DFT results

[DFT-r2SCAN] YCoSn2 [Immm]: interband contribution to ε_2 at 3 eV = 17, interband contribution to ε_2 at 5 eV = 11
[DFT-r2SCAN] LaNi5Ge2 [Immm]: interband contribution to ε_2 at 3 eV = 11, interband contribution to ε_2 at 5 eV = 6.9
[DFT-r2SCAN] CaPdZn [Pnma]: interband contribution to ε_2 at 0.5 eV = 54, interband contribution to ε_2 at 0.75 eV = 42, interband contribution to ε_2 at 1 eV = 25, interband contribution to ε_2 at 1.25 eV = 20, interband contribution to ε_2 at 1.5 eV = 19, interband contribution to ε_2 at 2 eV = 18
[DFT-r2SCAN] La4Y3In4 [Immm]: interband contribution to ε_2 at 3 eV = 9.1, interband contribution to ε_2 at 5 eV = 5.9
[DFT-r2SCAN] NbW [Cmmm]: interband contribution to ε_2 at 3 eV = 20, interband contribution to ε_2 at 5 eV = 23
[DFT-r2SCAN] IrPd2Sb6 [P-31m]: interband contribution to ε_2 at 0.5 eV = 45, interband contribution to ε_2 at 0.75 eV = 28, interband contribution to ε_2 at 1 eV = 24, interband contribution to ε_2 at 1.25 eV = 26, interband contribution to ε_2 at 1.5 eV = 37, interband contribution to ε_2 at 2 eV = 34
[DFT-r2SCAN] La2Ag2Ga [C2/m]: interband contribution to ε_2 at 3 eV = 6.9, interband contribution to ε_2 at 5 eV = 6.6
[DFT-r2SCAN] Sc4AgInAl2 [R-3m]: interband contribution to ε_2 at 0.5 eV = 19, interband contribution to ε_2 at 0.75 eV = 14, interband contribution to ε_2 at 1 eV = 24, interband contribution to ε_2 at 1.25 eV = 28, interband contribution to ε_2 at 1.5 eV = 28, interband contribution to ε_2 at 2 eV = 20
[DFT-r2SCAN] Zr2NiZn6 [P-3m1]: interband contribution to ε_2 at 0.5 eV = 97, interband contribution to ε_2 at 0.75 eV = 70, interband contribution to ε_2 at 1 eV = 49, interband contribution to ε_2 at 1.25 eV = 28, interband contribution to ε_2 at 1.5 eV = 22, interband contribution to ε_2 at 2 eV = 18
[DFT-r2SCAN] Zn2Ga6Al3 [R-3m]: interband contribution to ε_2 at 0.5 eV = 301, interband contribution to ε_2 at 0.75 eV = 143, interband contribution to ε_2 at 1 eV = 91, interband contribution to ε_2 at 1.25 eV = 59, interband contribution to ε_2 at 1.5 eV = 52, interband contribution to ε_2 at 2 eV = 21
[DFT-r2SCAN] La3CoGe [P21/m]: interband contribution to ε_2 at 3 eV = 15, interband contribution to ε_2 at 5 eV = 6.8
[DFT-r2SCAN] Y2NiPd [P21/m]: interband contribution to ε_2 at 3 eV = 11, interband contribution to ε_2 at 5 eV = 6.5
[DFT-r2SCAN] V7Ru6B8 [P6/m]: interband contribution to ε_2 at 3 eV = 29, interband contribution to ε_2 at 5 eV = 12
[DFT-r2SCAN] NbPdSn [P63/mmc]: interband contribution to ε_2 at 3 eV = 15, interband contribution to ε_2 at 5 eV = 14
[DFT-r2SCAN] Ti3Ni3Pt2 [Pmmm]: interband contribution to ε_2 at 3 eV = 21, interband contribution to ε_2 at 5 eV = 9.1
[DFT-r2SCAN] MgRh4Ga3 [Pmmm]: interband contribution to ε_2 at 3 eV = 13, interband contribution to ε_2 at 5 eV = 4.8
[DFT-r2SCAN] WRu2Pt4 [C2/m]: interband contribution to ε_2 at 0.5 eV = 199, interband contribution to ε_2 at 0.75 eV = 119, interband contribution to ε_2 at 1 eV = 78, interband contribution to ε_2 at 1.25 eV = 57, interband contribution to ε_2 at 1.5 eV = 45, interband contribution to ε_2 at 2 eV = 34
[DFT-r2SCAN] Y3NiGa2Al3 [P-62m]: interband contribution to ε_2 at 0.5 eV = 36, interband contribution to ε_2 at 0.75 eV = 31, interband contribution to ε_2 at 1 eV = 24, interband contribution to ε_2 at 1.25 eV = 24, interband contribution to ε_2 at 1.5 eV = 31, interband contribution to ε_2 at 2 eV = 22
[DFT-r2SCAN] Mg2InSn3 [P4/mmm]: interband contribution to ε_2 at 0.5 eV = 110, interband contribution to ε_2 at 0.75 eV = 72, interband contribution to ε_2 at 1 eV = 69, interband contribution to ε_2 at 1.25 eV = 46, interband contribution to ε_2 at 1.5 eV = 32, interband contribution to ε_2 at 2 eV = 23
[DFT-r2SCAN] Ca6PtAg5 [Cmmm]: interband contribution to ε_2 at 3 eV = 4.8, interband contribution to ε_2 at 5 eV = 3.9
[DFT-r2SCAN] LaY2SnC [P4/mmm]: interband contribution to ε_2 at 3 eV = 15, interband contribution to ε_2 at 5 eV = 7.7
[DFT-r2SCAN] KIrPtGe2 [I-4m2]: interband contribution to ε_2 at 0.5 eV = 15, interband contribution to ε_2 at 0.75 eV = 4.5, interband contribution to ε_2 at 1 eV = 5.2, interband contribution to ε_2 at 1.25 eV = 9.0, interband contribution to ε_2 at 1.5 eV = 15, interband contribution to ε_2 at 2 eV = 15
[DFT-r2SCAN] LaRh6Ge3Si [P-6m2]: interband contribution to ε_2 at 0.5 eV = 30, interband contribution to ε_2 at 0.75 eV = 42, interband contribution to ε_2 at 1 eV = 34, interband contribution to ε_2 at 1.25 eV = 26, interband contribution to ε_2 at 1.5 eV = 25, interband contribution to ε_2 at 2 eV = 23
[DFT-r2SCAN] MoCoZn2 [P4mm]: interband contribution to ε_2 at 0.5 eV = 28, interband contribution to ε_2 at 0.75 eV = 27, interband contribution to ε_2 at 1 eV = 33, interband contribution to ε_2 at 1.25 eV = 28, interband contribution to ε_2 at 1.5 eV = 29, interband contribution to ε_2 at 2 eV = 31
[DFT-r2SCAN] BaMg3Ag [P63/mmc]: interband contribution to ε_2 at 3 eV = 7.6, interband contribution to ε_2 at 5 eV = 2.6
[DFT-r2SCAN] MnNi9Zn2 [P4/mmm]: interband contribution to ε_2 at 0.5 eV = 49, interband contribution to ε_2 at 0.75 eV = 55, interband contribution to ε_2 at 1 eV = 47, interband contribution to ε_2 at 1.25 eV = 31, interband contribution to ε_2 at 1.5 eV = 25, interband contribution to ε_2 at 2 eV = 20
[DFT-r2SCAN] Li2ZnSi [P63/mmc]: interband contribution to ε_2 at 0.5 eV = 1.8, interband contribution to ε_2 at 0.75 eV = 0.54, interband contribution to ε_2 at 1 eV = 0.24, interband contribution to ε_2 at 1.25 eV = 1.5, interband contribution to ε_2 at 1.5 eV = 3.3, interband contribution to ε_2 at 2 eV = 4.8
[DFT-r2SCAN] Cu3AgIn [C2/m]: interband contribution to ε_2 at 3 eV = 9.7, interband contribution to ε_2 at 5 eV = 4.5
[DFT-r2SCAN] Ba2Pt4Zn5 [Fmmm]: interband contribution to ε_2 at 3 eV = 8.9, interband contribution to ε_2 at 5 eV = 4.9
[r2SCAN+rVV10] Y2InS [R-3m]: interband contribution to ε_2 at 3 eV = 7.4, interband contribution to ε_2 at 5 eV = 7.0
[DFT-r2SCAN] Sc3Ag [Imma]: interband contribution to ε_2 at 0.5 eV = 40, interband contribution to ε_2 at 0.75 eV = 44, interband contribution to ε_2 at 1 eV = 32, interband contribution to ε_2 at 1.25 eV = 28, interband contribution to ε_2 at 1.5 eV = 26, interband contribution to ε_2 at 2 eV = 16
[DFT-r2SCAN] Nb4Ir5Al [P4/mmm]: interband contribution to ε_2 at 3 eV = 25, interband contribution to ε_2 at 5 eV = 14